Computed values

Crystal, Space group, Functional, Result
K5FrBr6, "C2/m, no. 12", HSE06 hybrid DFT, calculated band gap 5.43 eV
Ni2YSrP2, "P63/mmc, no. 194", r2SCAN meta-GGA, mean interband ε2 from 800 to 2500 nm 20